DFT results

With r2SCAN+U, we obtain for orthorhombic BaCo(SeO3)2 [Pnma, orthorhombic] a mean Bader charge (Ba) of 1.69 e, a mean Bader charge (Co) of 1.45 e, a mean Bader charge (Se) of 2.00 e and a mean Bader charge (O) of -1.19 e.
With r²SCAN, we obtain for Mg2Au6Ga [P42/mnm] a states at Fermi level with spin-orbit coupling of 0.22 per eV per atom.
Calculations on tetragonal Ni3Zn2Al [P4/mmm, tetragonal] with r²SCAN yield an electrons per atom (filled shells, Ni 3d) of 9.0, a band centre from the Fermi level (filled shells, Ni 3d) of -2.09 eV, an electrons per atom (filled shells, Zn 3d) of 10, a band centre from the Fermi level (filled shells, Zn 3d) of -7.52 eV, an electrons per atom (filled shells, Al 3p) of 2.6 and a band centre from the Fermi level (filled shells, Al 3p) of -4.56 eV.
Calculations on monoclinic C6H7Br2NO [P2_1/c, monoclinic] with HSE06 yield a calculated least direct gap of 5.17 eV and a calculated band gap with spin-orbit coupling of 5.09 eV.
With r2SCAN+rVV10, we obtain for triclinic GeAsP [P1, triclinic] an energy of formation of 0.06 eV per atom.
Calculations on La3Ag2Ga4 [C2/m] with r²SCAN yield a nearest neighbours (Ga–Ga) of 2.64 Å, a nearest neighbours (Ag–Ga) of 2.70 Å and a nearest neighbours (La–Ga) of 3.12 Å.
Calculations on NiAl3 [C2/m] (+1% uniaxial strain along [100]) with GGA-PBEsol yield a lowest optical phonon at the zone centre (negative if imaginary) of 89.53 cm⁻¹.
With r²SCAN, we obtain for monoclinic U2C2S [C2/c, monoclinic] a net moment of 0.00 μB per atom.
Calculations on Li2Sn(BO3)2 [P-3] with HSE06 yield a calculated band gap of 5.73 eV.
Calculations on BaS [Pm-3m] with r²SCAN yield a shear modulus of 24 GPa and a Young's modulus of 62 GPa.
With HSE06, we obtain for tetragonal Sr2CuO2(CO3) [I4/m, tetragonal] a sizes of the largest moments within atomic spheres (Cu) of 0.67 μB.
With r²SCAN, we obtain for La3Ni2B2N3 [I4/mmm] a mean Bader basin volume (La) of 19.3 Å³, a mean Bader basin volume (Ni) of 12.0 Å³, a mean Bader basin volume (B) of 6.5 Å³ and a mean Bader basin volume (N) of 15.2 Å³.